Simulation summary

MnRuAs (P-62m) by SevenNet-l3i5 (machine-learned potential) → volume of the conventional unit cell (Z = 3) 134.0 Å³, volume per atom 14.89 Å³